Computed values

Crystal & Space group & Functional & Remark & Result \\
\hline
C1 Hf1 P1 Ta1 & R3m, rhombohedral & r2SCAN & - & magnetic moment per formula unit 0.00 μB \\
Ir2 O6 Sr1 & P-31m, trigonal & PBEsol & other calculations of this phase find no net moment & magnetic moment 1.26 μB/formula unit \\
Na1 O3 Ru1 & R-3, rhombohedral & r2SCAN & - & magnetic moment 0.00 μB per formula unit \\
Fe4 Ga5 Ir1 & P4/mmm, tetragonal & OFR2 & another spin order may be lower & magnetic moment 2.54 μB per formula unit \\
Ca3 La2 N6 Ta2 & I4/mmm, tetragonal & r2SCAN & - & net magnetic moment 0.00 μB per formula unit \\
O3-NaNiO2 & R-3m, rhombohedral & r2SCAN & another spin order may be lower & net moment 1.0 μB/formula unit \\
Ag1 Al2 & Fm-3m, cubic & r2SCAN & - & net magnetic moment 0.00 μB/formula unit \\
F6 Na1 P1 & P-31c, trigonal & r2SCAN & - & net moment per formula unit 0.00 μB \\
Mn1 O6 Ru1 Sr2 & I4/m, tetragonal & r2SCAN & the magnetic order is undecided & magnetic moment 0.00 μB/formula unit \\
LaIrSi3 & I4mm & r2SCAN & - & net moment 0.00 μB/formula unit \\
Ca2Sb2O7 & P3121 & r2SCAN & - & total magnetic moment per formula unit 0.00 μB \\
Au3WSbTe3 & R3m & r²SCAN+rVV10 & - & M_tot 0.00 μB per formula unit \\